First-principles data

Q: What does r²SCAN give for La2(CN2)NCl in Cmmm, orthorhombic (at 600 K)?
A: The volumetric specific heat at constant volume is 2.03 MJ/(m³ K).

Q: What does r²SCAN give for SrCu3Ti4O12 in Im-3, cubic (at 300 K)?
A: The volumetric specific heat at constant volume is 3.15 MJ/(m³ K) and the cubic anharmonic force as a percentage of the harmonic force at classical thermal displacements is 15.

Task: estimate the r2SCAN+U result for BaV3O8 in P2_1/m, monoclinic (at 300 K).
Answer: volumetric specific heat at constant volume 2.28 MJ/(m³ K)

Task: estimate the r²SCAN result for SrSO4 in P6_422, hexagonal (at 300 K).
Answer: volumetric specific heat at constant volume 1.65 MJ/(m³ K)